Calculations on TiHfCd₂O₆ (R3) (ε_[0001] = -1.5%, uniaxial) with PET-OMat-S (machine-learned potential) yield an energy difference ΔE with respect to the unstrained lattice of 1.209 meV atom⁻¹ and a σ (uniaxial, tension positive) of -2.040 GPa.